First-principles data

When Se on the Bi site in bismuth oxyselenide [C2/c] is calculated with r2SCAN+rVV10 with HSE06 band edges, the transition level above valence band (+1/-1) is 1.03 eV and the transition level below conduction band (+1/-1) is 0.58 eV.
When NaPd3Hg5 [P6/mmm] is calculated with r2SCAN meta-GGA, the bulk modulus is 65 GPa.
When ZnBeS2 [R3m] (at 300 K) is calculated with r2SCAN meta-GGA, the frequency below which heat is carried in 100 nm grains (50%) is 111 cm-1 and the frequency below which heat is carried in 100 nm grains (90%) is 231 cm-1.
When a (11-20) slab of NaBeP [P-6m2] (9.1 Å film) is calculated with r2SCAN meta-GGA, the surface energy is 1.00 J/m2.
We ran r2SCAN meta-GGA on Ba9Ta2(N3)N9 [P-1] and found that its energy above hull is 44 meV/atom, its cohesive energy is 4.95 eV/atom, its density is 6.06 g/cm³ and its formation energy with spin-orbit coupling is -0.960 eV/atom.
We ran HSE06 hybrid DFT on C27H27NO4 [P1] and found that its calculated least direct gap is 4.93 eV and its calculated band gap with spin-orbit coupling is 4.88 eV.
We ran r2SCAN meta-GGA on CaLaZnSi3 [Fmmm] and found that its mean interband ε2 from 800 to 2500 nm is 31.
When CaRhGa6 [P4/mmm] is calculated with r2SCAN meta-GGA, the electrons per atom (filled shells, Rh 4d) is 8.4, the band centre from the Fermi level (filled shells, Rh 4d) is -2.73 eV, the electrons per atom (filled shells, Ga 4s) is 1.1, the band centre from the Fermi level (filled shells, Ga 4s) is -6.74 eV, the electrons per atom (filled shells, Ga 4p) is 2.2 and the band centre from the Fermi level (filled shells, Ga 4p) is -3.56 eV.